First-principles data

PtSi$_{2}$ (Fm$\bar{3}$m) | r²SCAN | lowest optical phonon at the zone centre (negative if imaginary) 254.9 cm⁻¹
LiPd5Tl2 (I4/mmm) | r²SCAN | absorption of a small sphere in water (400 to 700 nm) 19 μm²/μm³ | absorption of a small sphere in water (700 to 1350 nm) 3.5 μm²/μm³
SmCoC2 (Amm2) | r²SCAN | reflectance (450 nm) 40 % | reflectance (550 nm) 35 % | reflectance (633 nm) 33 % | reflectance (650 nm) 34 %
In2PAs (P3m1), -2.4% biaxial strain in the (0001) plane | OFR2 | energy relative to the unstrained cell 13.66 meV/atom | mean in-plane stress, positive in tension -3.447 GPa
Cl$_{2}$F$_{2}$FeRb$_{2}$ (C2/m) | r²SCAN+U | magnetisation 0.29 T
Rb4(O2)3 (Fdd2) | HSE06 | calculated band gap 0.0 eV
BiCa$_{2}$Rb$_{2}$Sb (P4mm), +1.5% uniaxial strain along [100] | PBEsol (remark: doubtful) | static permittivity 13
SrHgZn2F8 (I-4) | HSE06 | calculated least direct gap 5.40 eV | calculated band gap with spin-orbit coupling 4.99 eV | calculated least direct gap with spin-orbit coupling 5.22 eV
HgTe$_{3}$Zn$_{2}$ (Cc), positive charge carriers (holes) | r²SCAN + SOC (remark: The undoped crystal's own electrons and holes change the coefficient by 10 μV/K or more up to 10¹⁸ per cm³ at 900 K, and the second set's often at heavier doping and lower temperature too. Those values hang on the gap, and on giving electrons and holes the same relaxation time. r2SCAN usually makes a gap too narrow. HSE06 gives these bands a gap of 1.14 eV) | highest power factor over relaxation time (300 K) 5.3 ×10¹⁰ W/(m K² s) | highest power factor over relaxation time (600 K) 15 ×10¹⁰ W/(m K² s) | highest power factor over relaxation time (900 K) 28 ×10¹⁰ W/(m K² s)
GaOZr$_{3}$ (Cmcm) | PBEsol | volume 17 Å³/atom
MgNa$_{2}$NpSe$_{4}$ (P2/m) | r²SCAN | mean electron mass 8.10 m_e
kermesite (antimony oxysulfide), H at an interstitial site, in the growth that favours it most | r²SCAN+rVV10 with HSE06 band edges (remark: further charges may be stable) | formation energy with Fermi level at valence band top (charge +1) -0.47 eV | formation energy with Fermi level at valence band top (charge -1) 3.29 eV